DFT results

crystal & space group & system & functional & remark & result \\
\hline
K₂CuIn₃Se₆ & C2/c & geometry from r2SCAN plus rVV10 nonlocal correlation & PBE0 & - & calculated least direct gap 2.50 eV \\
MgCoF₆ & R3̄ & at T = 300 K & r²SCAN+U & - & lattice thermal conductivity within one 100 nm grain (a) 5.8 W/(m K); lattice thermal conductivity within one 100 nm grain (b) 5.8 W/(m K); lattice thermal conductivity within one 100 nm grain (c) 7.7 W/(m K) \\
TiSnTeSSe2 & P1 & - & DFT-HSE06 & doubtful: it includes the strain energy of another functional's geometry & energy of mixing from TiSnS2Se2 and TiSnTe2Se2 in the C2 structure 2.410 meV/atom \\
Sr₂In₂O₅ & - & (100) thin film, approximately 14 Å thick, indexed in the unit cell of the ordered structure & DFT-PBEsol & - & lattice constant a 4.103 Å; lattice constant b 6.692 Å; mean distance to the nearest neighbour 2.223 Å; height between the outermost atoms 12.36 Å \\
Ca₂MgAu₂Al₃ & Cm & - & DFT-r2SCAN & - & nearest neighbours (Au–Al) 2.61 Å; nearest neighbours (Mg–Au) 2.71 Å; nearest neighbours (Ca–Au) 2.93 Å \\
Fe₄Cu₅ & I4/mmm & - & MACE-MPA-0 (machine-learned potential) & - & elastic constant C44 96.16 GPa; Poisson's ratio (Hill average) 0.358; longitudinal speed of sound in a polycrystal 4.885 km/s; transverse speed of sound in a polycrystal 2.296 km/s; elastic Debye temperature 335.4 K \\
Y₃S₄ & Cmmm & - & DFT-r2SCAN & - & magnetic moment 0.00 μB per atom \\
Ti₆NiRh & I4/mmm & - & DFT-r2SCAN & - & width of hyperbolic range 0.00 eV; mean interband ε2 from 800 to 2500 nm 51 \\
C₉H₄CoN₂O₄ & P2₁/c & - & r²SCAN+rVV10 & - & electron mass within layers 17 m_e; electron density of states mass 10 m_e; effective density of conduction states at 300 K 8e+20 per cm³; distance to the next conduction band of its spin 0.00 eV; hole mass 30 m_e; hole mass within layers 20 m_e \\
two-layer pseudowollastonite (CaSiO₃) & C2/c & (111̄) facet, O-terminated, with SiO, O and Ca beneath & DFT-r2SCAN & - & outer atoms move out from slab middle (O) -0.20 Å \\
filled skutterudite Co₄SnSb₁₂ & - & - & DFT-r2SCAN & has imaginary modes; without LO-TO splitting & highest zone-center phonon 251 cm⁻¹ \\
Sc₀.₇₅Y₀.₂₅AlO₃ & Pnma & randomly mixed alloy & DFT-HSE06 & - & gaps to the conduction edge at other points (zone-boundary point k = (0, 0.5, 0.5)) 6.66 eV; gaps to the conduction edge at other points (near k = (0, 0, 0.27)) 6.67 eV; gaps to the conduction edge at other points (near k = (0, 0.43, 0)) 6.68 eV; gaps to the conduction edge at other points (near k = (0, 0, 0.13)) 6.75 eV; gaps to the conduction edge at other points (near k = (0.33, 0, 0)) 6.77 eV; gaps to the conduction edge at other points (zone-boundary point k = (0.5, 0, 0)) 6.78 eV \\
IrAu₄Zn₅ & P4/mmm & - & DFT-r2SCAN & - & bulk modulus 148 GPa \\
Hg₂Tl₆Se₂S & C2/m & - & r²SCAN+rVV10 & - & field gradient Vzz (Se) -7.42 ×10²¹ V/m²; field gradient's asymmetry (Se) 0.64; field gradient Vzz (S) 3.95 ×10²¹ V/m²; field gradient's asymmetry (S) 0.70; quadrupole coupling size (S) 6.63 MHz; highest NQR line (S) 3.58 MHz \\
CoPd₅SiB & Pmc2₁ & - & DFT-r2SCAN & - & density 9.89 g/cm³; energy above competing phases 102 meV/atom; cohesive energy 4.83 eV/atom; states at Fermi level 0.35 per eV per atom \\
CuInZrSe₃ & Cmcm & - & DFT-r2SCAN & - & electrons per atom (filled shells, Se 4p) 4.6; band centre from the valence band top (filled shells, Se 4p) -3.39 eV \\